First-principles data

P3 S1 Zr4 in #166 / r2SCAN / unscreened plasma energy of free electrons 5.02 eV / least unscreened plasma energy over polarisations 3.24 eV / lowest plasmon 19.10 eV / plasmonic quality −ε1/ε2 at 633 nm 0.55 / sunlight absorbed by an opaque piece 39 % / daylight through a 10 nm film 41 %
Cu2 La3 Si4 in #12 / r2SCAN / unscreened plasma energy of free electrons 3.11 eV / least unscreened plasma energy over polarisations 2.23 eV / lowest plasmon 13.91 eV / sunlight absorbed by an opaque piece 46 % / daylight through a 10 nm film 25 % / width of hyperbolic range 0.00 eV